When cubic IrRuTiSc in F$\bar{4}$3m, No. 216 is calculated with r2SCAN, the unscreened plasma energy of free electrons is 2.24 eV, the lowest plasmon is 13.44 eV, the sunlight absorbed by an opaque piece is 43 %, the daylight through a 10 nm film is 21 % and the mean interband ε2 from 800 to 2500 nm is 42.
When Mg5Sn2 in Cmcm is calculated with r2SCAN, the unscreened plasma energy of free electrons is 4.26 eV, the least unscreened plasma energy over polarisations is 2.57 eV, the lowest plasmon is 12.28 eV, the plasmonic quality −ε1/ε2 at 633 nm is 0.00, the sunlight absorbed by an opaque piece is 37 % and the daylight through a 10 nm film is 12 %.
We ran r2SCAN on rhombohedral Zn$_{2}$AgMg$_{4}$Sr in R$\bar{3}$m, No. 166 and found that its unscreened plasma energy of free electrons is 5.42 eV, its least unscreened plasma energy over polarisations is 3.48 eV, its lowest plasmon is 9.98 eV, its plasmonic quality −ε1/ε2 at 633 nm is 1.0, its sunlight absorbed by an opaque piece is 24 % and its daylight through a 10 nm film is 24 %.
When Zr5RuSb2 in I4/mcm is calculated with r2SCAN, the unscreened plasma energy of free electrons is 2.45 eV, the least unscreened plasma energy over polarisations is 2.26 eV, the lowest plasmon is 16.49 eV, the sunlight absorbed by an opaque piece is 46 %, the daylight through a 10 nm film is 27 % and the width of hyperbolic range is 0.00 eV.
When tetragonal AlGaCu$_{4}$Ti$_{2}$ in P4/mmm, No. 123 is calculated with r2SCAN, the unscreened plasma energy of free electrons is 4.72 eV, the lowest plasmon is 15.29 eV, the sunlight absorbed by an opaque piece is 51 %, the daylight through a 10 nm film is 40 %, the width of hyperbolic range is 0.00 eV and the mean interband ε2 from 800 to 2500 nm is 16.
When monoclinic La$_{6}$CS$_{5}$ in C2/m, No. 12 is calculated with r2SCAN, the unscreened plasma energy of free electrons is 3.96 eV, the least unscreened plasma energy over polarisations is 3.79 eV, the lowest plasmon is 11.83 eV, the sunlight absorbed by an opaque piece is 52 %, the daylight through a 10 nm film is 75 % and the width of hyperbolic range is 0.00 eV.
We ran r2SCAN on tetragonal Al$_{5}$CuMo$_{2}$ in P4/mmm, No. 123 and found that its unscreened plasma energy of free electrons is 1.99 eV, its least unscreened plasma energy over polarisations is 1.71 eV, its lowest plasmon is 18.35 eV, its sunlight absorbed by an opaque piece is 52 %, its daylight through a 10 nm film is 19 % and its width of hyperbolic range is 0.00 eV.
When tetragonal Ga$_{6}$ZnMg in P4/mmm, No. 123 is calculated with r2SCAN, the unscreened plasma energy of free electrons is 6.72 eV, the least unscreened plasma energy over polarisations is 5.88 eV, the lowest plasmon is 13.55 eV, the plasmonic quality −ε1/ε2 at 633 nm is 0.56, the sunlight absorbed by an opaque piece is 23 % and the daylight through a 10 nm film is 9 %.
We ran r2SCAN on ScPd2Ga2Sn in P-3m1 and found that its unscreened plasma energy of free electrons is 5.59 eV, its least unscreened plasma energy over polarisations is 5.14 eV, its lowest plasmon is 12.60 eV, its plasmonic quality −ε1/ε2 at 633 nm is 0.47, its sunlight absorbed by an opaque piece is 35 % and its daylight through a 10 nm film is 28 %.
We ran r2SCAN on BaNiAl4 in Pmma and found that its unscreened plasma energy of free electrons is 3.18 eV, its least unscreened plasma energy over polarisations is 3.00 eV, its lowest plasmon is 12.25 eV, its sunlight absorbed by an opaque piece is 44 %, its daylight through a 10 nm film is 20 % and its width of hyperbolic range is 0.00 eV.
When orthorhombic Mo$_{3}$Nb$_{3}$Ta$_{2}$ in Immm, No. 71 is calculated with r2SCAN, the unscreened plasma energy of free electrons is 6.77 eV, the least unscreened plasma energy over polarisations is 5.72 eV, the lowest plasmon is 14.18 eV, the plasmonic quality −ε1/ε2 at 633 nm is 0.17, the sunlight absorbed by an opaque piece is 33 % and the daylight through a 10 nm film is 18 %.
We ran r2SCAN on orthorhombic Ga$_{5}$Ir$_{6}$Ti in Immm, No. 71 and found that its unscreened plasma energy of free electrons is 4.18 eV, its least unscreened plasma energy over polarisations is 2.81 eV, its lowest plasmon is 20.56 eV, its sunlight absorbed by an opaque piece is 46 %, its daylight through a 10 nm film is 22 % and its width of hyperbolic range is 0.00 eV.
When monoclinic Ba$_{6}$AsSe$_{2}$Cl$_{3}$ in C2/m, No. 12 is calculated with r²SCAN+rVV10, the unscreened plasma energy of free electrons is 3.28 eV, the lowest plasmon is 1.50 eV, the width of clear window above plasmon is 0.76 eV, the sunlight absorbed by an opaque piece is 65 %, the daylight through a 10 nm film is 88 % and the width of hyperbolic range is 0.00 eV.
When orthorhombic Zn$_{6}$Au$_{2}$Pd in Immm, No. 71 is calculated with r2SCAN, the unscreened plasma energy of free electrons is 7.47 eV, the least unscreened plasma energy over polarisations is 6.36 eV, the lowest plasmon is 10.67 eV, the plasmonic quality −ε1/ε2 at 633 nm is 1.8, the sunlight absorbed by an opaque piece is 20 % and the daylight through a 10 nm film is 32 %.
When tetragonal Ga$_{3}$RhSc$_{4}$ in P4/mmm, No. 123 is calculated with r2SCAN, the unscreened plasma energy of free electrons is 3.54 eV, the least unscreened plasma energy over polarisations is 2.98 eV, the lowest plasmon is 14.25 eV, the plasmonic quality −ε1/ε2 at 633 nm is 0.03, the sunlight absorbed by an opaque piece is 43 % and the daylight through a 10 nm film is 21 %.
When monoclinic NbS$_{3}$ in P2$_{1}$/m, No. 11 is calculated with r²SCAN+rVV10, the unscreened plasma energy of free electrons is 4.88 eV, the least unscreened plasma energy over polarisations is 1.62 eV, the lowest plasmon is 8.74 eV, the sunlight absorbed by an opaque piece is 57 % and the width of hyperbolic range is 1.38 eV.